tetragonal Ba2Au3InBi4 (P-4m2) by r²SCAN+rVV10 -> shortest Au–Bi distance 2.79 Å, shortest In–Bi distance 2.98 Å, shortest Ba–Au distance 3.80 Å